First-principles data

1. Ga$_2$AuSc$_3$ (P4/mmm): r²SCAN ω$_p$ 3.43 eV, Fermi-surface rms average of v$_F$ 4.03 ×10⁵ m/s, resistivity–mean free path product (ρλ) 18.4 ×10⁻¹⁶ Ω m², minimum plasma energy ħω_p 2.74 eV, ω$_p$,max 3.73 eV, product of resistivity and electron mean free path along the most favourable axis 15.5 ×10⁻¹⁶ Ω m²
2. RhCa$_6$Sr (C2/c): r²SCAN ω$_p$ 2.54 eV, Fermi-surface rms average of v$_F$ 3.79 ×10⁵ m/s, resistivity–mean free path product (ρλ) 30.4 ×10⁻¹⁶ Ω m², minimum plasma energy ħω_p 2.22 eV, ω$_p$,max 2.99 eV, product of resistivity and electron mean free path along the most favourable axis 22.8 ×10⁻¹⁶ Ω m²